Calculated properties

| Crystal | Space group | Functional | Remark | Result |
|---|---|---|---|---|
| Hf5Ge3N | P63/mcm | r²SCAN | - | net magnetic moment 0.00 μB per formula unit |
| NiY2As2 | P63/mmc | r2SCAN+rVV10 | - | net magnetic moment 0.00 μB/formula unit |
| CdMgK2Br6 | P21/c | r²SCAN | - | total spin moment 0.00 μB per formula unit |
| MoHfO5 | P4/nmm | r2SCAN+rVV10 | - | net magnetic moment 0.00 μB per formula unit |
| Ga2MnSi3 | Cmcm | r²SCAN | - | magnetic moment 0.00 μB/formula unit |
| CoSrGe2O6 | R3 | r2SCAN+U | the magnetic order is undecided | net moment m per formula unit 3.0 μ_B |
| CoFeB2 | Pmn21 | r2SCAN+rVV10 | - | net magnetic moment 1.25 μB/formula unit |
| CrRuF7 | P-1 | r2SCAN+U | the magnetic order is undecided | total moment μ_tot 1.00 μB per formula unit |